Simulation summary

- monoclinic Cs3CeF7 [#8]: r2SCAN+SOC SOC-induced valence-band spin splitting 28 meV, conduction-band spin splitting 1 meV
- orthorhombic ordered RhSn0.5Ge0.5 [#59]: r2SCAN nearest-neighbour Rh–Ge distance 2.44 Å, nearest-neighbour Rh–Sn distance 2.75 Å
- TiW(110) [bcc (110)] on a ZnAs(010) substrate: r2SCAN+rVV10 shortest interfacial contact distance 2.51 Å, interfacial dipole energy 0.120 eV
- In0.4375Al0.3125Ga0.25As/In0.375Al0.4375Ga0.1875As heterojunction, strained to InP (110): HSE06+SOC CBO (second layer relative to the first layer) 0.131 eV, VBO (first layer relative to the second layer) 0.037 eV, theoretical band gap Eg of the first layer 1.072 eV, theoretical band gap Eg of the second layer 1.240 eV
- rhombohedral Ba3Pt7B2 [#166]: r2SCAN N_5d(EF) of Ba in states/(eV·Ba atom) 0.19, N_5d(EF) of Pt in states/(eV·Pt atom) 0.14, N_2p(EF) of B in states/(eV·B atom) 0.21
- hexagonal Na3Ca3InP4(11-20) surface [#186], outermost layer Na (out of NaCa), subsurface P, Ca (out of NaCa) and NaCaInP2, from the bulk band edges: HSE06 valence band maximum below the vacuum level 2.84 eV
- tetragonal ordered Cd0.75Zn0.25Te [#121], neutral tellurium vacancy, under tellurium-rich conditions: r2SCAN+rVV10 unrelaxed formation energy E_f 3.92 eV, ΔM_tot 0.0 Bohr magnetons
- rhombohedral silver antimony selenide [#166]: PET-OMat-S (machine-learned potential) G_Hill 18.87 GPa, Young's modulus (Voigt–Reuss–Hill average) 50.98 GPa, C11 89.75 GPa, C12 45.35 GPa, C13 45.08 GPa, C33 67.35 GPa
- orthorhombic MnRuP [#62]: r2SCAN electronic density of states at the Fermi level N(EF) 0.055 per eV per atom
- In(101)/MgTiO3(10−14) interface: r2SCAN+rVV10 with HSE06 band edges Schottky barrier to the conduction band 0.97 eV
- Mg(0001)/TaC(001) interface: r2SCAN+rVV10 work of separation W_sep 1.64 J/m^2, work of adhesion Wad (at most 2γ_metal) 1.33 J/m^2, contact angle (CA) 0 degrees, interlayer distance at the interface 2.30 Å
- monoclinic Rb3Y2ScS6 [#12]: r2SCAN+rVV10 theoretical Eg (direct) 2.85 eV
- CdPSe3 on MoS2: r2SCAN+rVV10 Eb 15.12 meV/Å², van der Waals gap 3.473 Å, interface dipole potential step -0.082 eV
- orthorhombic ordered Cd0.5Zn0.5Sb0.5As0.5 [#29]: r2SCAN V/N 24.0 Å^3/atom
- tetragonal Hf2SnSb3 [#115]: HSE06 enthalpy of formation -0.45 eV atom⁻¹
- rhombohedral calcium hafnium sulfide [#148]: vdW-DF2 (remark: doubtful: it includes the strain energy of another functional's geometry) enthalpy of formation -2.08 eV atom⁻¹